{"formula": "Tl2InVBr6", "sg": "P-1", "xc": "r2SCAN+U+rVV10", "conventional cell volume [Å³]": 319.8, "number of atoms in the cell": 10}
{"formula": "KBOF2", "sg": "P21/c", "xc": "r2SCAN", "unit cell volume (Z = 12) [Å³]": 792.6}
{"formula": "Cs2CdGe4", "sg": "F-43m", "xc": "r2SCANh", "volume of the unit cell (28 atoms) [Å³]": 903.0, "volume per atom [Å³]": 32.25}
{"formula": "Mo4Ir", "sg": "I4/m", "xc": "PET-OMat-S (machine-learned potential)", "unit-cell volume (10 atoms) [Å³]": 155.6}
{"formula": "RbAg4In6", "sg": "P-6m2", "xc": "PBEsol", "conventional cell volume [Å³]": 256.3, "number of atoms in the cell": 11, "volume per atom [Å³]": 23.30}
{"formula": "Pb7MgAl16Te32", "sg": "I422", "xc": "HSEsol", "unit cell volume [Å³]": 3443, "number of atoms in the cell": 112}
{"formula": "FeVO(PO4)", "sg": "P-1", "xc": "r2SCAN+U", "cell volume (16 atoms) [Å³]": 181.6}
{"formula": "Cu4Cd2Si2Te3S5", "sg": "Pm", "xc": "r2SCAN", "unit cell volume (16 atoms) [Å³]": 355.0, "volume per atom [Å³]": 22.19}
{"formula": "NS2", "sg": "Im-3", "xc": "BEEF-vdW", "volume of the unit cell [Å³]": 953.8, "number of formula units Z": 12}
{"formula": "TiGe", "sg": "Cmcm", "xc": "PBEsol", "cell volume V [Å³]": 125.0, "number of atoms in the cell": 8}
{"formula": "MgSnO", "sg": "Pmma", "xc": "r2SCAN+rVV10", "unit cell volume (Z = 26) [Å³]": 1190}
{"formula": "IrPd12Pt12Cu7", "sg": "P4/mmm", "xc": "r2SCAN", "unit-cell volume (Z = 1) [Å³]": 459.2, "volume per atom [Å³]": 14.35}
{"formula": "Na2MoOF5", "sg": "I4mm", "xc": "HSE06", "volume of the conventional unit cell [Å³]": 315.0, "number of atoms in the cell": 18, "volume per atom [Å³]": 17.50}
{"formula": "ZnAl2Se4 (zinc aluminum selenide)", "sg": "I-4", "xc": "r2SCAN", "cell volume V [Å³]": 338.1, "number of formula units Z": 2, "volume per atom [Å³]": 24.15}
{"formula": "Ta2NbC3", "sg": "P-3m1", "xc": "PET-MAD-S 1.6 (machine-learned potential)", "volume of the unit cell [Å³]": 67.06, "number of formula units Z": 1}
{"formula": "TiCo2As", "sg": "Fm-3m", "xc": "r2SCAN", "volume of the unit cell (Z = 4) [Å³]": 199.7}
{"formula": "MgBeGe2P4", "sg": "I-4", "xc": "HSE06", "cell volume (Z = 2) [Å³]": 313.6}
{"formula": "AgAu4Zn", "sg": "C2/m", "xc": "r2SCAN", "cell volume V [Å³]": 203.3, "number of formula units Z": 2}
{"formula": "stannite Cu2HgGeTe4", "sg": "I-42m", "xc": "r2SCAN+rVV10", "cell volume (16 atoms) [Å³]": 450.7}
{"formula": "LaPtAsO6", "sg": "P312", "xc": "vdW-DF-cx", "conventional cell volume (9 atoms) [Å³]": 118.9, "volume per atom [Å³]": 13.21}
{"formula": "AlGa3Se4", "sg": "C2", "xc": "r2SCAN", "unit cell volume (16 atoms) [Å³]": 385.8}
{"formula": "NaWO3", "sg": "Pnma", "xc": "r2SCAN", "cell volume [Å³]": 229.4, "number of atoms in the cell": 20}
{"formula": "B2 FeCo", "sg": "Pm-3m", "xc": "r2SCAN+rVV10", "volume of the conventional unit cell [Å³]": 22.64, "number of formula units Z": 1}
{"formula": "Ti2RuNi2Al5", "sg": "P4/mmm", "xc": "PBEsol", "volume of the conventional unit cell [Å³]": 137.3, "number of atoms in the cell": 10}
{"formula": "GaSnTe", "sg": "C2/m", "xc": "HSE06+D3(BJ)", "unit cell volume (12 atoms) [Å³]": 369.0, "volume per atom [Å³]": 30.75}
{"formula": "NiOsO4", "sg": "Cmmm", "xc": "r2SCAN", "cell volume [Å³]": 122.2, "number of atoms in the cell": 12, "volume per atom [Å³]": 10.18}
{"formula": "AuCuAg", "sg": "P3m1", "xc": "HSE06", "unit-cell volume [Å³]": 47.92, "number of atoms in the cell": 3}
{"formula": "CaMgGa2Al", "sg": "F222", "xc": "r2SCAN", "unit-cell volume (Z = 4) [Å³]": 416.7, "volume per atom [Å³]": 20.84}
{"formula": "pyrite-type nickel diarsenide", "sg": "Pa-3", "xc": "r2SCAN", "unit-cell volume (12 atoms) [Å³]": 190.1, "volume per atom [Å³]": 15.84}
{"formula": "Pt2Ga3", "sg": "P-3m1", "xc": "r2SCAN+rVV10", "unit cell volume [Å³]": 80.90, "number of formula units Z": 1}
{"formula": "La5Te4I", "sg": "I4/m", "xc": "r2SCAN+rVV10", "unit cell volume [Å³]": 674.6, "number of formula units Z": 2}
{"formula": "Cu2InVS4", "sg": "P2", "xc": "r2SCAN", "unit cell volume [Å³]": 196.9, "number of formula units Z": 1}